r2SCAN+rVV10 run on C8H23AgN2O5 in P-1, no. 2 finished: number of electrons in occupied 2p states per N atom = 4.1, normalized first moment of the occupied N 2p projected density of states about the VBM = -5.54 eV, number of electrons in occupied 1s states per H atom = 0.6, normalized first moment of the occupied H 1s projected density of states about the VBM = -6.06 eV
r2SCAN run on CsCaP in P4/nmm, no. 129, (001) biaxial strain, ε = +1% finished: static k value = 11.9
r2SCAN run on YRuSb in Pnma, no. 62 finished: unscreened Drude ħω_p = 1.88 eV, lowest principal unscreened plasma frequency = 1.63 eV, lowest plasmon energy = 17.40 eV, solar energy absorption of an opaque layer = 52 %, light transmittance τv of a 10 nm layer = 29 %, spectral extent of optical hyperbolicity = 0.00 eV
r2SCAN + spin-orbit coupling run on Zr2NiP2 in P63/mmc (remark: The undoped crystal's own electrons and holes change the coefficient by 10 μV/K or more up to 10²¹ per cm³ at 300 K, up to 10²¹ at 600 K and up to 10²¹ at 900 K, and the second set's often at heavier doping and lower temperature too. Those values, of which some even have their sign reversed, hang on the overlap, and on giving electrons and holes the same relaxation time. r2SCAN can close a real gap. HSE06 gives these bands no gap) finished: number density of carriers of each sign without doping at room temperature = 7.7e+20 cm^-3, number density of carriers of each sign without doping at 600 K = 8.6e+20 cm^-3, number density of carriers of each sign without doping at 900 K = 9.8e+20 cm^-3
r2SCAN run on Pa2Fe3Co in Cmcm finished: volume per atom = 15.4 Å³/atom
r2SCAN+rVV10 run on Na2BaCeBr8 in P2/m, no. 10 finished: hull distance = 78 meV/atom, cohesive energy per atom = 3.62 eV/atom, mass per unit volume = 3.80 g/cm^3
HSE06 run on C16H21AlClN in P-1, no. 2 finished: computed minimum direct band gap = 5.25 eV, computed energy gap including spin-orbit interaction = 5.13 eV
HSE06 run on YAgS2 in P-421m, no. 113, (001) facet, 4.1 Å slab finished: surface ionization potential (IP) = 6.62 eV
r2SCAN run on VW5Ir2Pt4 in I-4m2, no. 119 finished: formation energy from the elements = -0.29 eV/atom
r2SCAN+rVV10 run on AmIF in P4/nmm, no. 129 finished: number of electrons in occupied 2p states per F atom = 5.5, normalized first moment of the occupied F 2p projected density of states about the VBM = -7.50 eV
r2SCAN run on sodium trihydrogen selenite in P21/c, no. 14 finished: conduction-band density-of-states effective mass = 2.8 m₀, Nc at room temperature = 1.2e+20 cm^-3, energy offset of the second conduction band from the first = 0.17 eV, effective hole mass = 5.1 m₀, valence-band density-of-states effective mass = 9.7 m₀, valence-band effective DOS at room temperature = 7.6e+20 cm^-3
PBE0 run on monoclinic zirconium dioxide, complex of substitutional tantalum on the zirconium site and substitutional scandium on the zirconium site (remark: the host may rearrange around Sc_Zr(+1)) finished: binding energy of the complex (> 0 is attractive) for (Sc_{Zr}–Ta_{Zr})^{2+} from Sc_{Zr}^{1+} + Ta_{Zr}^{1+} = -0.02 eV